Computed values

DFT (PBEsol) run on SnGeO4 (space group I41md) finished: cell volume = 260.2 Å³, number of formula units Z = 4
r2SCAN meta-GGA run on Li2Mn4Au3 (space group C2) finished: unit cell volume = 556.6 Å³, number of formula units Z = 4
r2SCAN meta-GGA run on fcc Ru finished: unit cell volume = 54.42 Å³, number of atoms in the cell = 4
r2SCAN meta-GGA run on rock-salt CdO finished: unit cell volume (Z = 4) = 105.3 Å³
r2SCAN meta-GGA run on Mn7Ru3 (space group P21) finished: volume of the conventional unit cell (Z = 2) = 288.6 Å³, volume per atom = 14.43 Å³
PET-OMat-S (machine-learned potential) run on SrCoO6Br (space group P312) finished: conventional cell volume (9 atoms) = 115.7 Å³
DFT (PBEsol) run on Hg2SeTe (space group C2/m) finished: cell volume V (16 atoms) = 405.3 Å³
rVV10 run on GeAs2STe3 (space group R3m) finished: cell volume (hexagonal axes) = 579.0 Å³, number of atoms in the cell = 21, volume per atom = 27.57 Å³
PET-MAD-S 1.6 (machine-learned potential) run on CaAg3Ga2 (space group Cmmm) finished: unit cell volume = 233.4 Å³, number of formula units Z = 2
HSE06 hybrid DFT run on W2Au (space group C2/m) finished: volume of the unit cell = 196.6 Å³, number of formula units Z = 4, volume per atom = 16.38 Å³
DFT (PBEsol) run on Al4P2AsSb (space group Pmm2) finished: volume of the unit cell = 184.4 Å³, number of formula units Z = 1
r2SCAN meta-GGA run on SnPtO4 (space group Cmmm) finished: conventional cell volume (12 atoms) = 138.9 Å³
DFT (PBEsol) run on CoIrTi2CuAl5 (space group Pm) finished: conventional cell volume = 138.3 Å³, number of formula units Z = 1
r2SCAN+rVV10 run on CsTlFe2Se4 (space group Cm) finished: unit-cell volume = 455.7 Å³, number of formula units Z = 2, volume per atom = 28.48 Å³
r2SCAN meta-GGA run on Y6AsN2S2 (space group C2/m) finished: unit-cell volume = 449.7 Å³, number of atoms in the cell = 22
GFN1-xTB (tight binding) run on 3R-WS2 finished: conventional cell volume (hexagonal axes) = 152.5 Å³, number of formula units Z = 3
r2SCAN meta-GGA run on NiS (space group Fm-3m) finished: unit cell volume = 112.3 Å³, number of formula units Z = 4, volume per atom = 14.04 Å³
MACE-MPA-0 (machine-learned potential) run on Ti3NbO8 (space group Cmmm) finished: unit cell volume = 236.7 Å³, number of atoms in the cell = 24, volume per atom = 9.861 Å³
rVV10 run on TaSi3C2Ge2 (space group P3m1) finished: unit cell volume (Z = 1) = 125.4 Å³
PET-MAD-S 1.6 (machine-learned potential) run on PtSn3S8 (space group R-3m) finished: cell volume (hexagonal axes) = 827.5 Å³, number of atoms in the cell = 36
DFT (PBEsol) run on Al2BSb3 (space group I-4m2) finished: unit cell volume (Z = 2) = 301.6 Å³, volume per atom = 25.13 Å³
r2SCAN meta-GGA run on NbWMo2Si8 (space group P4/mmm) finished: unit-cell volume (Z = 1) = 164.1 Å³
r2SCAN meta-GGA run on YbCu2 (space group Fd-3m) finished: unit cell volume (24 atoms) = 381.1 Å³
r2SCAN meta-GGA run on ZrAgAuIn (space group F-43m) finished: unit cell volume = 309.0 Å³, number of formula units Z = 4, volume per atom = 19.31 Å³
MACE-MPA-0+D3(BJ) (machine-learned potential) run on 15R-ZnS finished: cell volume V (hexagonal axes) = 585.0 Å³, number of atoms in the cell = 30, volume per atom = 19.50 Å³
r2SCAN meta-GGA run on Na3AsS4 (space group P-421c) finished: unit-cell volume = 352.5 Å³, number of formula units Z = 2, volume per atom = 22.03 Å³
PBE+U run on SrNdCoO4 (space group Cmcm) finished: unit cell volume = 371.0 Å³, number of formula units Z = 4
r2SCAN+rVV10 run on Li8PtN2 (space group P6/mmm) finished: volume of the conventional unit cell = 126.6 Å³, number of formula units Z = 1
PET-OMat-S (machine-learned potential) run on Ag2SnSTeSe (space group Cc) finished: conventional cell volume = 698.5 Å³, number of formula units Z = 4, volume per atom = 29.11 Å³
r2SCAN meta-GGA run on MgSiN2 (space group Pmc21) finished: volume of the conventional unit cell (8 atoms) = 84.56 Å³
HSE06 hybrid DFT run on Au3Zn (space group Pm-3m) finished: unit cell volume = 67.14 Å³, number of atoms in the cell = 4
DFT (PBEsol) run on Fe2Si3Ge5As3P5 (space group P1) finished: unit-cell volume = 311.1 Å³, number of atoms in the cell = 18